Computed values

| Compound | Symmetry | System | Method | Result | expt. |
|---|---|---|---|---|---|
| hexagonal Ti3Co2In3 | P-62m | - | DFT-r2SCAN | energy above the ground-state hull 44 meV atom⁻¹; E_coh 4.12 eV atom⁻¹; density of states at the Fermi energy 0.50 per eV per atom; γ_bare 9.52 mJ/(mol K²); ρ 7.55 g/cm3 | - |
| Hf3TiP4 | - | (11-20)-oriented film, about 7 Å thick | PBEsol+DMFT | linear specific heat coefficient γ 12.336 mJ/(mol K²) | - |
| trigonal YAgP2S6 | P-31c | - | r2SCAN+rVV10 | vibrational entropy at 50 K 50 J/(mol K); vibrational entropy at 100 K 116 J/(mol K); vibrational entropy at 200 K 225 J/(mol K); vibrational entropy at 298 K 305 J/(mol K); vibrational entropy at 600 K 465 J/(mol K); vibrational entropy at 1000 K 589 J/(mol K) | - |
| tetragonal Tl2SnTe5 | I4/mcm | - | r2SCAN+rVV10 | energy above the ground-state hull 0.0 meV atom⁻¹; E_coh 2.82 eV atom⁻¹; density of states at the Fermi energy 0.02 per eV per atom; γ_bare 0.40 mJ/(mol K²); ρ 7.25 g/cm3; E_form (SOC) -0.199 eV atom⁻¹ | density = 7.54 g/cm³ (tetragonal, directly measured density) |